Within DFT-PBEsol, Al$_4$GaSbAs$_4$ in Imm2 is found to have a formation energy from the elements of -0.34 eV atom⁻¹.
Au$_3$Si in I4/mcm was studied in DFT (LDA) (remark: doubtful: it includes the strain energy of another functional's geometry), where its formation energy from the elements equals 0.09 eV atom⁻¹.
keithconnite (Pd$_{20}$Te$_7$) was studied in TM (remark: doubtful: it includes the strain energy of another functional's geometry), where its formation energy from the elements equals -0.34 eV atom⁻¹.
Within SevenNet-l3i5 (machine-learned potential), AuNbTiHf in P4mm (remark: doubtful: it relaxed to a cell whose proportions differ from the given one's by over 8%) is found to have a formation energy from the elements of -0.31 eV atom⁻¹.
Al$_9$CaSr$_4$ in R$\bar{3}$m was studied in DFT-r2SCAN, where its formation energy from the elements equals -0.28 eV atom⁻¹.
Bi$_4$Ti in P4/mcc was studied in PET-OMat-S (machine-learned potential) (remark: doubtful: it relaxed to a cell whose proportions differ from the given one's by over 8%), where its formation energy from the elements equals -0.03 eV atom⁻¹.
Sc3AlO in Pm-3m was studied in AM05, where its formation energy from the elements equals -1.49 eV atom⁻¹.
Experiment gives AlN (P63mc) a formation enthalpy of -318 kJ/mol (298.15 K). Within DFT-r2SCAN, wurtzite AlN in P63mc is found to have a formation energy from the elements of -1.64 eV atom⁻¹.
Mg$_3$Pt$_2$Rh in P4/mmm was studied in DFT-HSE06, where its formation energy from the elements equals -0.88 eV atom⁻¹.
Within DFT-r2SCAN, AuMn$_3$W$_2$ in P6$_3$/mmc (remark: doubtful) is found to have a formation energy from the elements of 0.43 eV atom⁻¹.
AlAu$_5$Mg$_4$ in P4/mmm was studied in DFT (LDA) (remark: doubtful: it includes the strain energy of another functional's geometry), where its formation energy from the elements equals -0.60 eV atom⁻¹.
Al$_{16}$Rh$_7$Ti$_6$ in Fm$\bar{3}$m was studied in DFT-r2SCAN, where its formation energy from the elements equals -0.80 eV atom⁻¹.
Ga$_2$Mg$_2$Te$_5$ in P$\bar{3}$m1 was studied in r2SCANh, where its formation energy from the elements equals -0.70 eV atom⁻¹.
Al$_2$Cs$_2$P$_2$S in C2/m was studied in TM, where its formation energy from the elements equals -0.84 eV atom⁻¹.
Hg$_3$Pt$_2$Y$_3$ in P$\bar{6}$2m was studied in TPSS (remark: doubtful: it includes the strain energy of another functional's geometry), where its formation energy from the elements equals -0.84 eV atom⁻¹.
Sn$_3$Pd$_2$RhYLa$_2$ in Amm2 was studied in DFT-r2SCAN, where its formation energy from the elements equals -0.98 eV atom⁻¹.